crystal	space group	case	theory	remark	result
NbGe$_2$ (niobium digermanide)	P6$_2$22	calculated at 600 K	r²SCAN	metallic, and in good metals electrons carry most of the heat; by r2SCAN, their part is 13 W/(m K) at 300 K; the lattice part leaves out scattering by electrons, so may be too high	κ$_{lat}$ (a axis) 4.0 W m-1 K-1; κ$_L$,b 4.0 W m-1 K-1; κ$_{lat}$ (c axis) 6.5 W m-1 K-1
AlN (aluminium nitride)	P4$_2$/mnm	-	r²SCAN	-	average second-order on-site IFC of Al atoms 358 N/m; average second-order on-site IFC of N atoms 351 N/m
IrV3O9	C2/c	interstitial V	r²SCAN with HSE06 band edges	-	transition level ε(2+/+) measured from the VBM 0.52 eV; transition level ε(2+/+) measured down from the CBM 1.15 eV
MgSnP2	I-42d	-	G0W0 from r²SCAN (with r²SCAN's spin-orbit coupling added)	-	theoretical lowest direct G₀W₀ quasiparticle gap including SOC 2.28 eV; theoretical minimum direct gap minus fundamental gap from G0W0 with spin-orbit coupling 0.00 eV
Mg24HgZn7O32	P4/mmm	-	r²SCAN	-	B$_0$ 170 GPa
ordered CdSe$_{0.2}$S$_{0.8}$	R3m	antisite selenium on the cadmium sublattice (Se$_\text{Cd}$), 3a (0, 0, 0.8)	DD-RSH-CAM	further charges may be stable	transition level ε(2+/+) measured from the VBM 0.39 eV; transition level ε(2+/+) measured down from the CBM 1.83 eV; transition level ε(+/0) measured from the VBM 0.71 eV; transition level ε(+/0) measured down from the CBM 1.51 eV; transition level ε(0/-) measured from the VBM 2.01 eV; transition level ε(0/-) measured down from the CBM 0.21 eV
YAcPuO$_6$	P$\bar{3}$1c	-	r²SCAN	-	energy above hull (E$_{hull}$) 79 meV per atom; cohesive energy E$_c$ 6.40 eV/atom; mass per unit volume 7.30 g cm⁻³; formation energy per atom including spin-orbit coupling -3.345 eV/atom
Sc$_2$Hf$_2$N$_3$	C2/m	-	r²SCAN	-	free-carrier plasma frequency 3.22 eV; RMS Fermi velocity 4.35 ×10⁵ m/s; figure of merit ρ$_{0λ}$ 21.5 ×10⁻¹⁶ Ω m²; smallest principal plasma frequency 2.57 eV; ħω_p (max) 3.59 eV; ρλ product along the best axis 17.6 ×10⁻¹⁶ Ω m²
CsCe$_2$CuS$_4$	Cmcm	-	r²SCAN+rVV10	-	average net Bader charge per Cs atom 0.79 e; average net Bader charge per Ce atom 1.85 e; average net Bader charge per Cu atom 0.47 e; average net Bader charge per S atom -1.24 e
Ca$_2$Pt$_6$Si	P6$_3$/mmc	-	r²SCAN	-	mass per unit volume 12.99 g cm⁻³; E$_{compound}$ − E$_{competing}$ phases 140 meV per atom; cohesive energy E$_c$ 5.56 eV/atom; DOS at E$_F$ 0.48 per eV per atom
SrLaInO$_4$	Pca2$_1$	antisite indium on the lanthanum sublattice (In$_\text{La}$), at the allowed chemical potentials that minimize its formation energy	r²SCAN with HSE06 band edges	-	defect formation energy ΔH$_D$,q (q = 0, E$_F$ = E$_V$) 0.93 eV; defect formation energy ΔH$_D$,q (q = -1, E$_F$ = E$_V$) 4.73 eV; defect formation energy ΔH$_D$,q (q = -2, E$_F$ = E$_V$) 7.58 eV
K2MnSi3O8	P1	-	r²SCAN+U	-	electron density-of-states effective mass 0.31 mₑ; 300 K effective density of conduction-band states N$_C$ 4.4e+18 per cm³; spacing of the two lowest conduction bands in the spin channel of the CBM 2.95 eV; E$_{CBM}$(opposite spin) − E$_{CBM}$ 0.19 eV; hole effective mass m$_h$* 11 mₑ; valence-band density-of-states effective mass 6.5 mₑ
Mg$_2$Au$_6$Ga	P4$_2$/mnm	-	r²SCAN	-	average net Bader charge per Mg atom 1.65 e; average net Bader charge per Au atom -0.66 e; average net Bader charge per Ga atom 0.67 e
BaTeS$_2$O$_8$	C2/m	-	r²SCAN	-	electron band mass 1.60 mₑ
LiUO3	R3c	-	r²SCAN+U	-	energy above hull (E$_{hull}$) 0.0 meV per atom; mass per unit volume 7.60 g cm⁻³
MoTiSr2O6	C2/m, No. 12	(110)-oriented surface, outermost layer O, subsurface SrO, from the bulk band edges	r²SCAN+U	-	surface ionization potential (IP) 3.65 eV
Sc4CoTe	P21/m	-	r²SCAN	-	electronic density of states N(E$_F$) with SO coupling 0.53 per eV per atom
Ba3Mn2As2Te2	I4/mmm	transition: Néel	HSE06 fit to orders	-	mean-field Néel temperature T_N from HSE06 energy mapping 1110 K; θ$_{CW}$ (HSE06, fit to magnetic configurations) -1986 K; magnon bandwidth from HSE06 energy mapping 112 meV; spin-wave velocity (HSE06, total-energy mapping) 31.7 km s⁻¹
K$_2$AgAs	Cmcm	calculated at 300 K	r²SCAN+rVV10	-	κ$_{ph}$ 1.5 W m-1 K-1; lattice contribution to thermal conductivity in the isotopically pure limit 1.5 W m-1 K-1; lattice thermal conductivity at a grain size of 100 nm 1.3 W m-1 K-1; thermal diffusivity of the lattice 1.1 mm²/s; C$_V$/V 1.39 MJ/(m³ K); heat-capacity-weighted mean anharmonic linewidth relative to frequency (%) 3.0
Sr$_2$PdCu$_2$	C2/m	-	r²SCAN	-	ε$_2$ at 3 eV excluding the intraband (Drude) term 7.8; ε$_2$ at 5 eV excluding the intraband (Drude) term 3.3
RaSrF$_4$	I4$_1$/amd	-	r²SCAN with spin–orbit coupling	-	energy separation of the spin-split valence bands 0.00 meV; linear-in-k valence-band spin-splitting parameter 0.00 eV Å; spin splitting of the conduction band 0.00 meV; k-linear conduction-band spin-splitting coefficient 0.00 eV Å
La6Au5Sn	Cmmm	-	r²SCAN	-	La 5d electron count per atom (filled states) 2.2; normalized first moment of the occupied La 5d projected density of states about E$_F$ -2.41 eV; La 4f electron count per atom (filled states) 0.2; normalized first moment of the occupied La 4f projected density of states about E$_F$ -1.94 eV; Au 5d electron count per atom (filled states) 9.6; normalized first moment of the occupied Au 5d projected density of states about E$_F$ -4.86 eV
C18H15N3O4	P-1	-	r²SCAN+rVV10 shifted to the HSE06 gap	-	n(589 nm) at 46° from the a axis 1.52; RI at 589 nm (38° from the c axis) 1.98; RI at 589 nm (vibration direction 45° from b) 2.13
NaY3SiS7	P63	-	r²SCAN	-	Si–S nearest-neighbor distance 2.11 Å; Na–S nearest-neighbor distance 2.68 Å; Y–S nearest-neighbor distance 2.78 Å